Calculated properties

Ca2RuSnO6 (calcium ruthenium tin oxide) [P4/mmm, no. 123] by DFT-PBE => unit cell volume 127.6 Å³, number of atoms in the cell 10, volume per atom 12.76 Å³
BaTiO3 [Amm2] by DFT-PBEsol => unit cell volume 127.8 Å³, number of formula units Z 2
ScRuGa2 intermetallic [Fm-3m, no. 225] by DFT-r2SCAN => cell volume 244.3 Å³, number of formula units Z 4
NpB6 [Pm-3m] by DFT-r2SCAN => conventional cell volume (7 atoms) 69.09 Å³, volume per atom 9.870 Å³
BiMnIrO6 (bismuth manganese iridium oxide) [P42nm, no. 102] by r²SCAN+U => unit cell volume (18 atoms) 213.3 Å³, volume per atom 11.85 Å³
HfScIr2 intermetallic [P42/mmc, no. 131] by DFT-r2SCAN => unit-cell volume 273.7 Å³, number of formula units Z 4
YPtSn intermetallic [F-43m, no. 216] by PET-OMat-S (machine-learned potential) => volume of the conventional unit cell (Z = 4) 295.0 Å³
Sb2Se3 (diantimony triselenide) [Pnma, no. 62] by PBE+D3(BJ) => cell volume (20 atoms) 526.9 Å³, volume per atom 26.35 Å³